DFT results

Task: estimate the r2SCAN meta-GGA result for CaFe2O4-type BaHo₂O₄ (calculated at 600 K).
Answer: median velocity of phonons carrying heat along the worst-conducting direction 2.1 km/s and median lifetime of phonons carrying heat along the worst-conducting direction 11 ps

Q: What does r2SCAN meta-GGA give for Hf2MnCo5B2 in P4/mbm?
A: The size of the spin moment per manganese atom with spin-orbit interaction included is 3.50 μ_B and the total spin magnetic moment with spin-orbit coupling is 5.63 μB per formula unit.

Q: What does r2SCAN meta-GGA give for Rb₂K₂SeS in No. 31 ((010) biaxial strain, ε = +1%)?
A: The lowest zone-center optical phonon frequency (negative if imaginary) is 45.00 cm^-1, the average high-frequency dielectric constant is 3.328 and the zero-frequency electronic refractive index (directional average) is 1.824.

Task: estimate the r2SCAN meta-GGA result for LaB₆ in No. 123 (keeping the PuB₆ lattice).
Answer: B_0 200 GPa
When unstrained LaB6 (CaB6 type, Pm-3m) is measured, the bulk modulus is 173 GPa.